1. VGeH [P-6m2]: GGA-PBEsol unit cell volume 30.75 Å³, number of atoms in the cell 3
2. Fe2CoPt2Ni [P4mm]: GGA-PBEsol unit cell volume (Z = 1) 74.91 Å³
3. orthophosphoric acid (H3PO4) [Cm]: HSE06+D3 unit cell volume 152.8 Å³, number of formula units Z 2, volume per atom 9.550 Å³
4. Sn2S3Se [P-1]: rVV10 volume of the unit cell (12 atoms) 299.8 Å³, volume per atom 24.98 Å³
5. In5Al3As8 [Cm]: BEEF-vdW volume of the conventional unit cell (32 atoms) 880.5 Å³
6. Zr5Co2 [C2/c]: r²SCAN unit cell volume 552.7 Å³, number of formula units Z 4
7. K2CuBe3P3 [P63mc]: r2SCAN+rVV10 unit cell volume 324.4 Å³, number of atoms in the cell 18
8. ZnGeAsP [I2_12_12_1]: r2SCAN+rVV10 unit cell volume 335.0 Å³, number of atoms in the cell 16, volume per atom 20.94 Å³
9. BaPdP [I4_1md]: PET-MAD-S 1.6 (machine-learned potential) cell volume V 288.7 Å³, number of formula units Z 4
10. W2Mo2S7Te [P3m1]: GFN1-xTB (tight binding) volume of the unit cell 208.8 Å³, number of formula units Z 1
11. ZrNH [F-43m]: rSCAN conventional cell volume 124.3 Å³, number of atoms in the cell 12
12. CuAg3 [P6_3/mmc]: GGA-PBEsol unit cell volume 123.4 Å³, number of atoms in the cell 8, volume per atom 15.42 Å³